First-principles data

Compound  Symmetry  Case  Method  Remark  Result
Ca₂Mg₃Ir  P6₃/mmc, no. 194  -  r2SCAN  -  wavelength of the dip in reflectivity 580 nm; minimum reflectance of the dip 58 %
ZnPbBi₂  I4̄2d, no. 122  on the lattice of ZnSnBi2  HSE06  -  minimum optical phonon frequency ω_min at the Γ point (imaginary modes negative) 18.66 cm-1
Mg₃NiO₄  Pm3̄m, no. 221  -  r²SCAN+DMFT at 600 K  -  DMFT fractional weight of one magnetic ion species in the states at the poorer gap edge 41 %
Ca3CuAg  P21/m  (10-1) surface  r2SCAN  -  work function 3.01 eV
K4ScPa3Te8  R-3m  -  r²SCAN+rVV10  -  volume 34.5 Å³/atom
RhZn₂Ga  P6₃/mmc, no. 194  -  r2SCAN  -  resistivity–mean free path product along the worst axis 14.6 ×10⁻¹⁶ Ω m²
La₂Mg₄FeCu  Amm2, no. 38  -  r2SCAN  -  resistivity–mean free path product along the worst axis 35.8 ×10⁻¹⁶ Ω m²; spin polarization of the current 20 %
MnIn₂F₄  I4/mmm, no. 139  -  r²SCAN+U  has imaginary modes  softest phonon mode frequency (negative if unstable) -112 cm-1; frequency of the highest phonon mode 465 cm-1; highest zone-center longitudinal optical phonon frequency 427 cm-1